Computed values

crystal & symmetry & functional & result \\
\hline
ScCo2RhC & P4/mmm & r²SCAN & electrons per atom (filled shells, C 2p) 3.5; band centre from the Fermi level (filled shells, C 2p) -5.58 eV \\
Mg4IrPd2 & R-3m & r²SCAN & electrons per atom (filled shells, Ir 5d) 8.7; band centre from the Fermi level (filled shells, Ir 5d) -2.08 eV; electrons per atom (filled shells, Pd 4d) 9.7; band centre from the Fermi level (filled shells, Pd 4d) -3.20 eV \\
Mg2TiRh4Sn & P4/mmm & r²SCAN & electrons per atom (filled shells, Ti 3d) 2.7; band centre from the Fermi level (filled shells, Ti 3d) -2.92 eV; electrons per atom (filled shells, Rh 4d) 8.6; band centre from the Fermi level (filled shells, Rh 4d) -2.98 eV; electrons per atom (filled shells, Sn 5s) 1.3; band centre from the Fermi level (filled shells, Sn 5s) -8.93 eV \\
K2Pr4O2Cl9 & P2_1/m & r2SCAN+rVV10 & electrons per atom (filled shells, Cl 3p) 5.5; band centre from the valence band top (filled shells, Cl 3p) -5.96 eV \\
dhcp La & P63/mmc & r²SCAN & electrons per atom (filled shells, La 5d) 2.3; band centre from the Fermi level (filled shells, La 5d) -0.92 eV; electrons per atom (filled shells, La 4f) 0.1; band centre from the Fermi level (filled shells, La 4f) -0.60 eV \\
Y8GaAl2 & C2/m & r²SCAN & electrons per atom (filled shells, Y 4d) 2.0; band centre from the Fermi level (filled shells, Y 4d) -1.23 eV; electrons per atom (filled shells, Ga 4s) 1.2; band centre from the Fermi level (filled shells, Ga 4s) -6.40 eV; electrons per atom (filled shells, Ga 4p) 2.5; band centre from the Fermi level (filled shells, Ga 4p) -1.77 eV \\
Sr5Ga2Sn5 & C2/m & r²SCAN & electrons per atom (filled shells, Ga 4s) 1.2; band centre from the Fermi level (filled shells, Ga 4s) -6.81 eV; electrons per atom (filled shells, Ga 4p) 2.5; band centre from the Fermi level (filled shells, Ga 4p) -2.84 eV; electrons per atom (filled shells, Sn 5s) 1.6; band centre from the Fermi level (filled shells, Sn 5s) -7.00 eV \\
CaLa2SnO6 & R-3 & r²SCAN & electrons per atom (filled shells, Sn 5p) 0.8; band centre from the valence band top (filled shells, Sn 5p) -3.23 eV; electrons per atom (filled shells, O 2p) 5.0; band centre from the valence band top (filled shells, O 2p) -1.51 eV \\
Eu3Rh4Al12 & P63/mmc & r²SCAN & electrons per atom (filled shells, Al 3p) 2.0; band centre from the Fermi level (filled shells, Al 3p) -3.52 eV \\
zinc hexafluoroantimonate & P-1 & r2SCAN+rVV10 & electrons per atom (filled shells, Zn 3d) 10; band centre from the valence band top (filled shells, Zn 3d) -2.32 eV; electrons per atom (filled shells, Sb 5s) 0.6; band centre from the valence band top (filled shells, Sb 5s) -7.02 eV; electrons per atom (filled shells, Sb 5p) 0.8; band centre from the valence band top (filled shells, Sb 5p) -3.59 eV \\
Sr2LaBiO6 & C2/m & r²SCAN & electrons per atom (filled shells, Bi 6p) 1.1; band centre from the valence band top (filled shells, Bi 6p) -3.41 eV; electrons per atom (filled shells, O 2p) 5.0; band centre from the valence band top (filled shells, O 2p) -1.37 eV \\
Ba4LaS5 & I4/m & r2SCAN+rVV10 & electrons per atom (filled shells, Ba 5p) 6.0; band centre from the Fermi level (filled shells, Ba 5p) -14.19 eV; electrons per atom (filled shells, La 5d) 1.9; electrons per atom (filled shells, La 4f) 0.2; band centre from the Fermi level (filled shells, La 4f) -3.39 eV; electrons per atom (filled shells, S 3p) 5.2 \\
BaCa2SbAs & P4mm & r2SCAN+rVV10 & electrons per atom (filled shells, Ba 5p) 6.0; band centre from the valence band top (filled shells, Ba 5p) -13.26 eV; electrons per atom (filled shells, Sb 5s) 1.8; band centre from the valence band top (filled shells, Sb 5s) -7.51 eV; electrons per atom (filled shells, Sb 5p) 4.9; band centre from the valence band top (filled shells, Sb 5p) -0.59 eV \\
La2Sb5 & P2_1/m & r2SCAN+rVV10 & electrons per atom (filled shells, La 5d) 2.1; band centre from the Fermi level (filled shells, La 5d) -2.51 eV; electrons per atom (filled shells, La 4f) 0.2; band centre from the Fermi level (filled shells, La 4f) -1.52 eV; electrons per atom (filled shells, Sb 5s) 1.6; band centre from the Fermi level (filled shells, Sb 5s) -9.16 eV \\
BaMg2Al & Cmcm & r²SCAN & electrons per atom (filled shells, Ba 5p) 6.0; band centre from the Fermi level (filled shells, Ba 5p) -13.93 eV; electrons per atom (filled shells, Al 3p) 3.7; band centre from the Fermi level (filled shells, Al 3p) -1.53 eV \\
Ti6MnSn2 & P-62m & r²SCAN & electrons per atom (filled shells, Sn 5p) 3.2; band centre from the Fermi level (filled shells, Sn 5p) -3.06 eV \\
Cs2SnTe4 & Pnma & r2SCAN+rVV10 & electrons per atom (filled shells, Cs 5p) 6.0; band centre from the valence band top (filled shells, Cs 5p) -8.44 eV; electrons per atom (filled shells, Sn 5s) 1.4; band centre from the valence band top (filled shells, Sn 5s) -7.53 eV; electrons per atom (filled shells, Sn 5p) 2.3; electrons per atom (filled shells, Te 5s) 1.8 \\
Ba2Hf3S8 & C2/m & r2SCAN+rVV10 & electrons per atom (filled shells, Ba 5p) 6.0; band centre from the valence band top (filled shells, Ba 5p) -11.92 eV; electrons per atom (filled shells, Hf 5d) 2.6; electrons per atom (filled shells, S 3p) 4.9; band centre from the valence band top (filled shells, S 3p) -1.94 eV \\
NaUBr6 & C2 & r2SCAN+U & electrons per atom (filled shells, U 6d) 2.5; electrons per atom (filled shells, U 5f) 2.7; band centre from the valence band top (filled shells, U 5f) -0.77 eV; electrons per atom (filled shells, Br 4p) 5.2; band centre from the valence band top (filled shells, Br 4p) -1.22 eV \\
Ra3V2Se8 & R-3m & r2SCAN+rVV10 & electrons per atom (filled shells, V 3d) 3.8; band centre from the valence band top (filled shells, V 3d) -2.34 eV; electrons per atom (filled shells, Se 4p) 4.8; band centre from the valence band top (filled shells, Se 4p) -2.04 eV \\
AuAs2 & Pnnm & r²SCAN & electrons per atom (filled shells, Au 5d) 9.3; band centre from the Fermi level (filled shells, Au 5d) -5.54 eV; electrons per atom (filled shells, As 4s) 1.8; band centre from the Fermi level (filled shells, As 4s) -11.12 eV; electrons per atom (filled shells, As 4p) 3.4; band centre from the Fermi level (filled shells, As 4p) -3.77 eV \\
K2AgCu3F12 & Cm & r²SCAN & electrons per atom (filled shells, K 3p) 6.0; band centre from the Fermi level (filled shells, K 3p) -11.78 eV; electrons per atom (filled shells, Ag 4d) 9.3; band centre from the Fermi level (filled shells, Ag 4d) -3.20 eV; electrons per atom (filled shells, Cu 3d) 8.8; band centre from the Fermi level (filled shells, Cu 3d) -3.94 eV \\
RbHgSnTe3 & Cmcm & r2SCAN+rVV10 & electrons per atom (filled shells, Rb 4p) 6.0; band centre from the Fermi level (filled shells, Rb 4p) -11.44 eV; electrons per atom (filled shells, Hg 5d) 10; band centre from the Fermi level (filled shells, Hg 5d) -7.04 eV; electrons per atom (filled shells, Sn 5s) 1.7; band centre from the Fermi level (filled shells, Sn 5s) -6.54 eV \\
KEr2Cu3Se5 & Cmcm & r²SCAN & electrons per atom (filled shells, K 3p) 6.0; band centre from the valence band top (filled shells, K 3p) -14.29 eV; electrons per atom (filled shells, Er 5d) 2.0; electrons per atom (filled shells, Cu 3d) 9.8; band centre from the valence band top (filled shells, Cu 3d) -2.09 eV; electrons per atom (filled shells, Se 4p) 4.8 \\